Simulation summary

Calculations on NaBa₃SbS₆ in No. 167 with r²SCAN+rVV10 yield a theoretical spin-orbit-corrected direct band-gap energy of 1.15 eV.

Calculations on the (10-11) surface of Al₂(CN₂)₃ in No. 167 (top layer N, then CN, from the bulk band edges) with HSE06 yield a surface IP of 8.29 eV.

Calculations on V₆Mo₅Rh in No. 71 with r²SCAN yield a bandwidth of hyperbolic dispersion of 0.00 eV and a mean interband ε″ (800–2500 nm) of 59.

With HSE06, we obtain for Rh₃PtAl₄ in No. 47 (pressure: 6 GPa) a mean atomic volume of 13.1 A^3/atom.

Calculations on the Sc 2p3/2 level in Y₃ScO₆ in No. 206 with HSE06 yield a binding energy with respect to the top of the valence band of 398.06 eV.

With r²SCAN+rVV10, we obtain for the silver(100)/ML MoSi₂N₄ contact an unrelaxed W_sep of 0.434 J m⁻², a sheet-to-surface distance of 3.082 Å, a work function Φ of the contact of 4.291 eV and a change in E_vac after adding the 2D layer of -0.685 eV.

Calculations on Ba₂ZnBiSb in No. 36 with r²SCAN+rVV10 yield a mean Bader effective charge Q_B of Ba of 1.27 e, a mean Bader effective charge Q_B of Zn of 0.14 e, a mean Bader effective charge Q_B of Bi of -1.30 e and a mean Bader effective charge Q_B of Sb of -1.38 e.

Calculations on a random solid solution of (ScₓIn₁₋ₓ)₂Si₂O₇ (x = 0.35) in No. 12 with HSE06 yield a theoretical SOC-corrected band gap of 5.26 eV and a theoretical bandgap bowing coefficient b of 1.02 eV.

Calculations on Li2TiO3 in C2/c with r²SCAN+U yield a shear modulus of 98 GPa and a modulus of elasticity of 236 GPa.

With r²SCAN, we obtain for YMgAu₄ in No. 12 an elastic tensor component C44 of 53.7 GPa, an elastic tensor component C55 of 30.0 GPa, an elastic tensor component C66 of 40.3 GPa, an elastic tensor component C15 of 10.0 GPa, an elastic tensor component C25 of -3.4 GPa and an elastic tensor component C35 of 9.2 GPa.

Calculations on CdMgSSe in No. 115 with TASK yield a theoretical direct gap E_g,dir of 3.389 eV.

Calculations on an antimony-on-tellurium substitution (Sb_Te) in BiGaTeO₆ in No. 149 (in the growth environment that most promotes this defect) with r²SCAN with HSE06 band edges yield an E_form (E_F at midgap) of -0.01 eV.